Calculated properties

r²SCAN gives KReF6 [Fm-3m] (+3% uniaxial strain along [110]) (remark: doubtful: the average over energy may be far from the value at the Fermi level itself, and can even change the other way) a DOS within ~0.2 eV of E_F of 1.023 states/eV per atom.
r²SCAN gives AlIn3Se4 [Pm-3m] a DOS within ~0.2 eV of E_F of 0.430 states/eV per atom.
HSE06 gives Sc2CoRh3Sn2 [Fmmm] (+3% uniaxial strain along [100], other dimensions held) a DOS within ~0.2 eV of E_F of 0.376 states/eV per atom.
r²SCAN gives the (110) surface of NbW3Mo2 [P4/mmm] (8.9 Å film) a DOS within ~0.2 eV of E_F of 0.633 states/eV per atom.
PBEsol predicts that Pd5AgP [P4/mmm] has a DOS within ~0.2 eV of E_F of 0.478 states/eV per atom.
r²SCAN+rVV10 predicts that HfZrSe3Te [P3m1] has a DOS within ~0.2 eV of E_F of 0.139 states/eV per atom.
HSE06 gives the (100) surface of Sc4FeRh3 [I4/mmm] (11.2 Å film) a DOS within ~0.2 eV of E_F of 0.448 states/eV per atom, an electron spin polarization in an energy window around E_F of -3.10 % and a largest local spin magnetic moment μ_spin of 2.746 μ_B.
PBEsol gives A15 V3Al (+1.5% strain along the [110] axis, no transverse cell relaxation) a DOS within ~0.2 eV of E_F of 1.812 states/eV per atom, a largest local spin magnetic moment μ_spin of 0.000 μ_B, a ΔE vs. the undeformed cell of 0.341 meV per atom and a uniaxial stress σ (positive in tension) of 1.355 GPa.
r²SCAN predicts that Sc4Ga2N [I4/mmm] has a DOS within ~0.2 eV of E_F of 0.520 states/eV per atom.
optB88-vdW predicts that Si7C [P-4m2] (+0.5% isotropic strain within the (001) plane) has a DOS within ~0.2 eV of E_F of 0.027 states/eV per atom, a ΔE vs. the undeformed cell of 0.522 meV per atom and a half-trace of the in-plane stress tensor (compression negative) of 0.924 GPa.
r²SCAN gives C15 ScNi2 a DOS within ~0.2 eV of E_F of 0.677 states/eV per atom.
PBEsol gives the Sc3RuAg2(110) surface [P4/mmm] (slab thickness = 4.6 Å) (remark: doubtful) a DOS within ~0.2 eV of E_F of 0.815 states/eV per atom.
PBEsol gives AuSbSe [C2/m] (under an applied pressure of 6 GPa) a DOS within ~0.2 eV of E_F of 0.315 states/eV per atom.
AM05 gives Zr3Fe2Cu [Cmmm] (+2% (001) biaxial strain, out-of-plane dimension fixed) a DOS within ~0.2 eV of E_F of 0.721 states/eV per atom.
HSE06 predicts that Li2BaMg2Ga2 [R-3m] (in the unit cell of Li2BaMg2Si2) has a DOS within ~0.2 eV of E_F of 0.493 states/eV per atom.
r²SCAN+SOC gives Fe2NiSi [P4/mmm] a DOS within ~0.2 eV of E_F of 0.530 states/eV per atom, a largest local spin magnetic moment μ_spin of 2.583 μ_B and a largest magnitude of the atomic orbital moment μ_L of 0.039 μ_B.
HSE06 gives Pd2CuGa [P4/mmm] (+1.6% isotropic strain within the (001) plane) a DOS within ~0.2 eV of E_F of 0.164 states/eV per atom, an average v_F of 7.612 10⁵ m/s, a ΔE vs. the undeformed cell of 4.038 meV per atom and a half-trace of the in-plane stress tensor (compression negative) of 2.668 GPa.
PBEsol gives the HfTiTa2Ge2(100) surface [I4mm] (slab thickness = 5.7 Å) a DOS within ~0.2 eV of E_F of 1.203 states/eV per atom.
HSE06 gives Nb2WMo4 [Fmm2] a DOS within ~0.2 eV of E_F of 0.423 states/eV per atom.
WC gives Ni3Au2Zn3 [P-4m2] a DOS within ~0.2 eV of E_F of 0.402 states/eV per atom.
revTPSS gives BaYPdNiO5 [P4mm] a DOS within ~0.2 eV of E_F of 0.282 states/eV per atom.
PBEsol gives BaZn2SnGe [Imm2] a DOS within ~0.2 eV of E_F of 0.245 states/eV per atom, an intraband plasma frequency ω_p (isotropic average) of 3.234 eV and a direction-averaged ρλ of 31.33 10⁻¹⁶ Ω m².
SCAN predicts that Ti3Co2Au3 [P-62m] has a DOS within ~0.2 eV of E_F of 0.689 states/eV per atom.
PBEsol predicts that CaPt3B [P4mm] has a DOS within ~0.2 eV of E_F of 0.330 states/eV per atom, a Hill shear modulus of 36.56 GPa, a Hill-averaged Young's modulus of 102.7 GPa, a single-crystal elastic constant C11 of 249.9 GPa, a single-crystal elastic constant C12 of 143.7 GPa and a single-crystal elastic constant C13 of 144.3 GPa.